Computed values

| formula | space group | method | result |
|---|---|---|---|
| hexagonal NaMo$_{3}$Se$_{3}$ | P6$_{3}$/m | r2SCAN | absorption of a small sphere in water (400 to 700 nm) 5.7 μm²/μm³; absorption of a small sphere in water (700 to 1350 nm) 1.0 μm²/μm³ |
| tetragonal RuPdP | P4/nmm | MACE-MPA-0 (machine-learned potential) | shear modulus (Hill average) 41.44 GPa; Young's modulus (Hill average) 113.3 GPa; elastic constant C11 200.3 GPa; elastic constant C12 97.50 GPa; elastic constant C13 102.5 GPa; elastic constant C33 298.6 GPa |